First-principles data

According to AM05, the (010) surface of CsMgTlTe2 (C2/m) (7.0 Å film) has a valence band maximum below the vacuum level of 3.7 eV.
At the r2SCAN+U level, the (1-11) surface plane of MgFeSn2O6 (P1, triclinic) (O termination above 2 O, from the bulk band edges) shows a valence band maximum below the vacuum level of 6.0 eV.
According to hybrid DFT (HSE06), the (10-1) surface plane of GaSi3C3N (Pm, monoclinic) (Ga termination above C, from the bulk band edges) has a valence band maximum below the vacuum level of 6.5 eV.
According to DFT (r2SCAN), the (02-21) surface plane of Ba6SrZr(BO3)6 (R-3, rhombohedral) (B termination above O, from the bulk band edges) has a valence band maximum below the vacuum level of 5.1 eV.
At the BLYP+D3 level, the (100) surface plane of AgCuS (Pnma, orthorhombic) (7.9 Å film) shows a valence band maximum below the vacuum level of 3.1 eV.
According to DFT (r2SCAN), the (011) surface plane of SbO(AsO4) (P212121, orthorhombic) (O termination above O, As and O, from the bulk band edges) has a valence band maximum below the vacuum level of 8.9 eV.
At the r2SCAN+rVV10 level, the (10-1) surface plane of CsTaI6 (C2/c, monoclinic) shows a valence band maximum below the vacuum level of 6.2 eV.
According to r2SCAN+U, the (110) surface plane of LiHg2Ni4AlO8 (P2/m, monoclinic) has a valence band maximum below the vacuum level of 5.5 eV.
According to r2SCAN+rVV10, the (121) surface plane of LiYGeSe4 (Pnma, orthorhombic) has a valence band maximum below the vacuum level of 6.1 eV.
At the hybrid DFT (HSE06) level, the (20-1) surface plane of Ag2Al2TeS3 (C2, monoclinic) (Ag termination above S, from the bulk band edges) shows a valence band maximum below the vacuum level of 6.2 eV.
At the hybrid DFT (HSE06) level, the (110) surface of BaSeF (C2/m) (ending in Ba over F, from the bulk band edges) shows a valence band maximum below the vacuum level of 4.4 eV.
At the DFT (r2SCAN) level, the (11-20) surface plane of Rb2LiCoCl6 (P-3m1, trigonal) (10.3 Å film) shows a valence band maximum below the vacuum level of 6.5 eV.
At the hybrid DFT (HSE06) level, the (110) surface plane of wurtzite-stannite Cu2MnGeS4 (MnS termination above CuS, from the bulk band edges) shows a valence band maximum below the vacuum level of 5.7 eV.
According to DFT (PBEsol), the (100) surface plane of InAl2NP2 (Imm2, orthorhombic) (3.8 Å film) has a valence band maximum below the vacuum level of 5.9 eV.
At the hybrid DFT (HSE06) level, the (100) surface of InAl4Sb5 (I-4m2) (6.6 Å film) shows a valence band maximum below the vacuum level of 5.2 eV.
According to DFT (PBEsol), the (100) surface plane of BaCoTe2O8 (C2/m, monoclinic) (12.7 Å film) has a valence band maximum below the vacuum level of 5.1 eV.
According to DFT (r2SCAN), the (010) surface of La2GaN3 (C2/c) (ending in 2 La over 2 N, from the bulk band edges) has a valence band maximum below the vacuum level of 2.4 eV.
At the DFT (r2SCAN) level, the (010) surface of CdZnS2 (Pmc21) (ending in CdS over Zn, from the bulk band edges) shows a valence band maximum below the vacuum level of 6.1 eV.
At the hybrid DFT (HSE06) level, the (001) surface plane of Mg2SiO4 (Fddd, orthorhombic) (5.4 Å film) shows a valence band maximum below the vacuum level of 8.0 eV.
According to r2SCAN+rVV10, the (10-14) surface plane of NaScTe2 (R-3m, rhombohedral) has a valence band maximum below the vacuum level of 4.9 eV.
At the hybrid DFT (HSE06) level, the (001) surface plane of BaSrHf2O6 (I-42m, tetragonal) (BaSrO2 termination above Hf2O4, from the bulk band edges) shows a valence band maximum below the vacuum level of 4.8 eV.
According to DFT (r2SCAN), the (011) surface of BaSe2O5 (P21/c) (ending in half a plane of O over Se, O, O, Se, half a plane of O and O, from the bulk band edges) has a valence band maximum below the vacuum level of 6.8 eV.
According to DFT (r2SCAN), the (10-1) surface plane of Ca3WO6 (P21/c, monoclinic) (O termination above O, O and Ca, from the bulk band edges) has a valence band maximum below the vacuum level of 6.5 eV.
At the DFT (r2SCAN) level, the (100) surface plane of LiGdAg3Ir3(SO4)8 (C2, monoclinic) shows a valence band maximum below the vacuum level of 6.4 eV.